## Rb2ZrF6 in P-3m1
r²SCAN+D3 results
remark: the highest polar mode's
zone-center transverse-optic mode frequency ω_TO: 503 cm⁻¹

## SbSeI in Pnma
r²SCAN+rVV10 results
remark: the highest polar mode's
zone-center transverse-optic mode frequency ω_TO: 219 cm⁻¹

## BiTeI in P3m1
r²SCAN+rVV10 results
remark: the highest polar mode's
zone-center transverse-optic mode frequency ω_TO: 153 cm⁻¹

## inverse spinel MgFe2O4 in Imma
r²SCAN+rVV10 results
remark: the highest polar mode's
zone-center transverse-optic mode frequency ω_TO: 676 cm⁻¹